When Ba3GeO5 (tetragonal) is measured, the refractive index is 1.91 (at 589 nm, greatest principal value). We ran r2SCAN shifted to the HSE06 gap on Ba3GeO5 (I4/mcm) and found that its RI (long-wavelength limit) is 1.88, its high-frequency dielectric constant ε_∞ is 3.54, its real part of the complex refractive index at 589 nm is 1.91, its long-wavelength birefringence is 0.003, its birefringence value (Δn) at λ = 589 nm is 0.004 and its Abbe coefficient is 42.
When the (010) face of La4NiSi3 (lanthanum nickel silicide) (Pmm2) (La2NiSi termination above La2Si2) is calculated with r²SCAN, the E_vac − E_F is 3.22 eV.
We ran r2SCAN+rVV10 on Rb3AsS3 (P2_13) and found that its nearest-neighbour As–S distance is 2.27 Å and its nearest-neighbour Rb–S distance is 3.24 Å.
We ran PET-OMat-S (machine-learned potential) on Sr4PdAg3 (R-3m) and found that its arithmetic mean of the Voigt and Reuss shear moduli is 13.94 GPa, its Young's modulus (Voigt–Reuss–Hill average) is 36.56 GPa, its elastic stiffness c11 is 50.42 GPa, its elastic stiffness c12 is 23.55 GPa, its elastic stiffness c13 is 22.07 GPa and its elastic stiffness c33 is 54.11 GPa.